Calculated properties

## Sr₂ZnNAs (space group P2₁/m, monoclinic)
PBEsol results
unit cell volume (10 atoms): 221.2 Å³
volume per atom: 22.12 Å³

## MoVS4 (space group P-6m2)
PBE+D3(BJ) results
unit cell volume: 101.1 Å³
number of formula units Z: 1

## cassiterite (tin dioxide)
AM05 results
unit cell volume (Z = 2): 73.46 Å³

## Ti₂MnSeS₅ (space group Cm, monoclinic)
r2SCAN+rVV10 results
unit cell volume (18 atoms): 351.0 Å³

## Pb₂SnI₆ (space group R3̄m, rhombohedral)
r2SCAN+rVV10 results
unit cell volume (hexagonal axes, Z = 3): 1134 Å³
volume per atom: 42.00 Å³

## Lu₂Cu₂SrPbTe₆ (space group Amm2, orthorhombic)
PBEsol results
unit cell volume (Z = 2): 658.4 Å³

## NaNi₂O₄ (space group Pm, monoclinic)
r2SCAN results
unit cell volume (7 atoms): 75.95 Å³

## FeCo₄Al (space group P3m1, trigonal)
r2SCAN results
unit cell volume: 68.04 Å³
number of atoms in the cell: 6
volume per atom: 11.34 Å³